1. K3Cu(CN)4 in R3c: r2SCAN (remark: signs depend on the cell's orientation) e15 coefficient -0.09 C/m², e22 coefficient 0.17 C/m², e31 coefficient -0.21 C/m², e33 coefficient 0.15 C/m²
2. monoclinic O9P3Sc in Cc: r2SCAN (remark: signs depend on the cell's orientation) e31 coefficient 0.01 C/m², e32 coefficient -0.04 C/m², e33 coefficient 0.07 C/m², e35 coefficient 0.06 C/m²
3. monoclinic O4TiV in Cm: r²SCAN+U and HSE06 (remark: signs depend on the cell's orientation) e31 coefficient -0.55 C/m², e32 coefficient -1.07 C/m², e33 coefficient -1.36 C/m², e35 coefficient 0.08 C/m²
4. tetragonal AlCuGaO4 in P4122: r²SCAN and HSE06 (remark: signs depend on the cell's orientation) e14 coefficient 0.06 C/m²
5. rhombohedral OZn in R3m: r2SCAN (remark: signs depend on the cell's orientation) e15 coefficient -0.50 C/m², e22 coefficient -0.36 C/m², e31 coefficient -0.57 C/m², e33 coefficient 1.12 C/m²
6. orthorhombic SiTe in Cmc21: r²SCAN+rVV10 and r²SCAN (remark: signs depend on the cell's orientation) e15 coefficient -0.20 C/m², e24 coefficient 0.13 C/m², e31 coefficient 0.05 C/m², e32 coefficient -0.19 C/m², e33 coefficient -0.40 C/m²
7. orthorhombic P2S6Ti in Fdd2: r²SCAN+rVV10 and r²SCAN (remark: signs depend on the cell's orientation) e15 coefficient -0.03 C/m², e24 coefficient 0.07 C/m², e31 coefficient 0.08 C/m², e32 coefficient 0.11 C/m², e33 coefficient 0.23 C/m²
8. monoclinic O9Pb3TiZr2 in Cm: r2SCAN (remark: signs depend on the cell's orientation) e11 coefficient -6.50 C/m², e12 coefficient -1.97 C/m², e13 coefficient 3.59 C/m², e15 coefficient 3.05 C/m², e24 coefficient 2.91 C/m², e26 coefficient -3.23 C/m²